| compound | space group | functional | magnetic moment [μB per formula unit] |
|---|---|---|---|
| O12Sc2Sr3Te2 | R-3 | r²SCAN | 0.00 |